rhombohedral TiFe$_2$Ni$_3$O$_8$ (R-3m) | r²SCAN | cell volume (hexagonal axes): 429.2 Å³ | number of formula units Z: 3 | volume per atom: 10.22 Å³
tetragonal Al$_2$InAu$_3$ (P4/mmm) | GGA-PBEsol | cell volume (6 atoms): 105.1 Å³
HfSnO4 (Pmmm) | SevenNet-0 (machine-learned potential) | cell volume (12 atoms): 151.6 Å³
MgPt (P4/mmm) | r²SCAN | cell volume: 30.92 Å³ | number of atoms in the cell: 2 | volume per atom: 15.46 Å³
PbSi2 (P3m1) | GGA-PBEsol | cell volume (Z = 4): 304.2 Å³ | volume per atom: 25.35 Å³
triclinic Al$_2$GaIn$_3$N$_3$AsP$_2$ (P1) | GGA-PBEsol | cell volume (12 atoms): 211.5 Å³
SrPb4SeS4 (Imm2) | GGA-PBEsol | cell volume: 528.6 Å³ | number of formula units Z: 2
monoclinic MgLuBC$_2$ (C2/m) | r²SCAN | cell volume: 263.0 Å³ | number of atoms in the cell: 20
trigonal In$_2$NP (P-3m1) | rev-vdW-DF2 | cell volume: 67.89 Å³ | number of atoms in the cell: 4 | volume per atom: 16.97 Å³
weberite-type TaY$_3$O$_7$ (C222$_1$) | r²SCAN | cell volume (Z = 4): 585.2 Å³
monoclinic ordered Ge$_{1.5}$Si$_{1.5}$N$_4$ (Pm) | LDA | cell volume (14 atoms): 158.0 Å³
tetragonal FeRuNb$_2$ (P4/mmm) | GGA-PBEsol | cell volume: 59.06 Å³ | number of atoms in the cell: 4 | volume per atom: 14.76 Å³
orthorhombic LaSr$_2$O$_3$ (Immm) | r²SCAN | cell volume (Z = 2): 204.6 Å³
tetragonal Al$_5$MoSc$_2$ (I4mm) | r²SCAN | cell volume: 272.4 Å³ | number of formula units Z: 2
hexagonal GaCuHf (P6$_3$/mmc) | r²SCAN | cell volume: 95.52 Å³ | number of formula units Z: 2
ScAlS2Se (P2/m, #10) | PET-OMat-S (machine-learned potential) | cell volume: 112.2 Å³ | number of formula units Z: 1 | volume per atom: 22.44 Å³